According to DFT (r2SCAN), Ag7 Cr8 S32 Zn1 Zr8 (#42) has a cell volume (224 atoms) of 4574 Å³ and a volume per atom of 20.42 Å³.
According to DFT (r2SCAN), Ga1 N6 Ta3 (#148) has a cell volume (hexagonal axes) of 677.4 Å³ and a number of atoms in the cell of 60.
According to SevenNet-0 (machine-learned potential), Ag1 Ge2 Li3 O6 (#4) has a cell volume of 297.8 Å³, a number of formula units Z of 2 and a volume per atom of 12.41 Å³.
According to DFT (r2SCAN), high-temperature clinoenstatite (MgSiO3) (C2/c) has a cell volume of 428.8 Å³ and a number of atoms in the cell of 40.
According to DFT (r2SCAN), Co2 Cu3 N3 Sr2 (#47) has a cell volume of 158.3 Å³ and a number of atoms in the cell of 10.
According to DFT (r2SCAN), Ni1 P1 Pa2 Te1 (#194) has a cell volume (10 atoms) of 213.4 Å³.
According to r2SCAN+rVV10+SOC, Ca1 Pb4 Se5 (#87) has a cell volume (20 atoms) of 566.3 Å³ and a volume per atom of 28.31 Å³.
According to DFT (r2SCAN), sinoite (Si2N2O) has a cell volume (Z = 4) of 237.4 Å³.
At the r2SCAN+rVV10 level, As7 Bi1 Ga8 (#216) shows a cell volume of 1506 Å³ and a number of formula units Z of 4.
At the DFT (r2SCAN) level, As1 Ba1 P1 Ru2 (#123) shows a cell volume (10 atoms) of 207.2 Å³.
According to hybrid DFT (HSE06), Au1 Ba2 I5 (#12) has a cell volume of 823.4 Å³ and a number of atoms in the cell of 16.
At the GFN1-xTB (tight binding) level, white tin (Sn) shows a cell volume of 88.95 Å³ and a number of atoms in the cell of 4.
At the DFT (r2SCAN) level, TiNbAl (P63/mmc) shows a cell volume of 100.1 Å³, a number of atoms in the cell of 6 and a volume per atom of 16.69 Å³.
According to Stillinger-Weber (force field), Hg4Te3S (P-43m) has a cell volume of 250.8 Å³, a number of atoms in the cell of 8 and a volume per atom of 31.35 Å³.
At the HSEsol level, Ag6Si (R-3m) shows a cell volume (hexagonal axes) of 347.0 Å³, a number of formula units Z of 3 and a volume per atom of 16.53 Å³.
At the DFT (r2SCAN) level, Na4IrO4 (C2/m) shows a cell volume of 253.6 Å³ and a number of atoms in the cell of 18.
According to DFT-PBEsol, Be1 Cu3 Mg2 (#194) has a cell volume of 158.0 Å³ and a number of formula units Z of 2.
At the CHGNet 0.3.0 (machine-learned potential) level, Ir1 O4 Ru1 (#65) shows a cell volume (12 atoms) of 130.3 Å³.
At the r2SCAN+U level, CrSi2O5 (Pmma) shows a cell volume of 225.1 Å³ and a number of atoms in the cell of 16.
At the DFT (r2SCAN) level, Co2 Fe1 S4 (#74) shows a cell volume (28 atoms) of 444.4 Å³ and a volume per atom of 15.87 Å³.
According to DFT (r2SCAN), Ir2 Os1 Rh2 (#194) has a cell volume of 140.0 Å³ and a number of atoms in the cell of 10.
According to r2SCAN+rVV10, Ca3 P4 (#43) has a cell volume (56 atoms) of 1236 Å³.
At the DFT (r2SCAN) level, PtO2 (P-31m) shows a cell volume of 96.12 Å³, a number of atoms in the cell of 9 and a volume per atom of 10.68 Å³.
According to PET-MAD-S 1.6 (machine-learned potential), Hf5 Ru6 Ta1 (#71) has a cell volume (24 atoms) of 403.4 Å³.